Q: What does SCAN give for Li2TlI3 (P-4m2)?
A: The conventional cell volume is 206.9 Å³ and the number of formula units Z is 1.

Q: What does PET-OMat-S (machine-learned potential) give for In5NP3As (R3m)?
A: The cell volume V (hexagonal axes, Z = 3) is 746.5 Å³.

Q: What does PET-OMAD-S (machine-learned potential) give for YLu3Zr2P6 (yttrium lutetium zirconium phosphide) (Amm2)?
A: The unit cell volume (24 atoms) is 469.5 Å³.

Task: estimate the PET-MAD-S 1.6 (machine-learned potential) result for thallium hafnium bromide (C2/m).
Answer: cell volume V 595.0 Å³, number of atoms in the cell 18 and volume per atom 33.05 Å³

Q: What does PBEsol give for K4CdP2 (potassium cadmium phosphide) (R-3m)?
A: The unit cell volume (hexagonal axes) is 729.5 Å³ and the number of formula units Z is 3.

Task: estimate the r2SCAN result for Pa2HfSiN2 (I-4m2).
Answer: unit-cell volume 2256 Å³, number of formula units Z 24 and volume per atom 15.67 Å³

Q: What does r2SCAN give for Sc5Ge3S (P63/mcm)?
A: The unit-cell volume (18 atoms) is 344.3 Å³ and the volume per atom is 19.13 Å³.

Task: estimate the GFN1-xTB (tight binding) result for ordered Si0.5Ge0.5 (Imm2).
Answer: volume of the conventional unit cell (12 atoms) 277.8 Å³

Q: What does r2SCAN give for EuPdZn (Pnma)?
A: The unit cell volume is 251.4 Å³, the number of formula units Z is 4 and the volume per atom is 20.95 Å³.

Q: What does r2SCAN give for B2 HfRu?
A: The cell volume is 33.72 Å³ and the number of formula units Z is 1.

Task: estimate the PET-OMat-S (machine-learned potential) result for BaAuSn (Pmmm).
Answer: volume of the conventional unit cell 197.6 Å³, number of atoms in the cell 6 and volume per atom 32.94 Å³

Task: estimate the r2SCAN result for Na2CuBr4 (sodium copper bromide) (C2/m).
Answer: unit-cell volume (Z = 2) 394.4 Å³

Q: What does PET-OMat-S (machine-learned potential) give for the Fe-Co compound FeCo2 (P-6m2)?
A: The cell volume V is 64.68 Å³ and the number of atoms in the cell is 6.

Task: estimate the r2SCAN+rVV10 result for Sr3SbCl3 (Pm-3m).
Answer: unit cell volume (Z = 1) 244.1 Å³

Task: estimate the r2SCAN+rVV10 result for Li2SnTe2 (lithium tin telluride) (P-3m1).
Answer: unit-cell volume (10 atoms) 265.7 Å³

Task: estimate the r2SCAN result for the W-Al compound WAl2 (Fm-3m).
Answer: conventional cell volume (Z = 4) 225.1 Å³

Q: What does r2SCAN+rVV10 give for InCTe (P-6m2)?
A: The unit cell volume is 485.6 Å³ and the number of formula units Z is 6.

Task: estimate the PBEsol result for zinc metagermanate (Ibam).
Answer: cell volume 533.7 Å³, number of formula units Z 8 and volume per atom 13.34 Å³

Q: What does r2SCAN+rVV10 give for NaMoRe2O6 (P-1)?
A: The unit cell volume is 463.6 Å³, the number of formula units Z is 4 and the volume per atom is 11.59 Å³.

Q: What does r2SCAN give for Sr3Fe2O7 (strontium iron oxide) (I4/mmm)?
A: The volume of the conventional unit cell (Z = 2) is 294.5 Å³ and the volume per atom is 12.27 Å³.

Q: What does rev-vdW-DF2 give for ordered PbS0.125Se0.375Te0.5 (R-3m)?
A: The volume of the unit cell (hexagonal axes) is 1557 Å³ and the number of atoms in the cell is 48.

Q: What does HSE06+D3 give for magnesium sulphide (F-43m)?
A: The cell volume V (8 atoms) is 175.0 Å³ and the volume per atom is 21.87 Å³.

Q: What does r2SCAN+D3(BJ) give for C4HClN2S2 (P21/c)?
A: The unit cell volume is 646.4 Å³ and the number of atoms in the cell is 40.

Q: What does MACE-MPA-0 (machine-learned potential) give for zinc thiogallate (P-42m)?
A: The volume of the conventional unit cell (7 atoms) is 151.1 Å³ and the volume per atom is 21.59 Å³.

Q: What does LDA give for Hf2CP (P63/mmc)?
A: The conventional cell volume (Z = 2) is 116.3 Å³.

Q: What does PET-OMat-S (machine-learned potential) give for HfWO5 (hafnium tungsten oxide) (I4mm)?
A: The conventional cell volume is 277.1 Å³ and the number of atoms in the cell is 14.

Q: What does r2SCAN+rVV10 give for AcAs (actinium arsenide) (Fm-3m)?
A: The volume of the unit cell (8 atoms) is 264.2 Å³.

Q: What does BEEF-vdW give for ordered LaAlSe0.5S1.5 (Cm)?
A: The cell volume V (16 atoms) is 376.1 Å³ and the volume per atom is 23.50 Å³.

Q: What does PBEsol give for Li4Ta3NbO12 (Im-3m)?
A: The unit cell volume is 484.7 Å³ and the number of formula units Z is 2.

Q: What does HSE06 give for Nb4CrCuB4 (P4/m)?
A: The volume of the unit cell is 113.2 Å³ and the number of formula units Z is 1.

Task: estimate the vdW-DF3-opt2 result for TaNb2N3 (tantalum niobium nitride) (P63/mmc).
Answer: volume of the conventional unit cell 127.4 Å³, number of atoms in the cell 12 and volume per atom 10.62 Å³

Q: What does rev-vdW-DF2 give for SbAlCl6 (C2/m)?
A: The unit-cell volume (32 atoms) is 934.0 Å³.